rhombohedral Pb4Bi2S7 (space group No. 166); r2SCAN+rVV10; monolayer thickness t (top to bottom atomic plane) 20.43 Å; single-layer strain on separation from the parent crystal -0.2 %; center-to-center distance between adjacent layers in the bulk 23.09 Å; shortest interlayer contact distance d_min 3.60 Å
ZrMo2O8 (space group P-3m1); r2SCAN+rVV10; monolayer thickness t (top to bottom atomic plane) 6.92 Å; single-layer strain on separation from the parent crystal -0.5 %; center-to-center distance between adjacent layers in the bulk 5.53 Å; shortest interlayer contact distance d_min 3.11 Å
monoclinic V3O2Te4 (space group No. 12); r2SCAN+rVV10; monolayer thickness t (top to bottom atomic plane) 3.66 Å; center-to-center distance between adjacent layers in the bulk 6.88 Å; shortest interlayer contact distance d_min 3.90 Å
triclinic C22H22CoN4O6 (space group No. 2); r2SCAN+rVV10; monolayer thickness t (top to bottom atomic plane) 4.77 Å; center-to-center distance between adjacent layers in the bulk 4.70 Å; shortest interlayer contact distance d_min 1.84 Å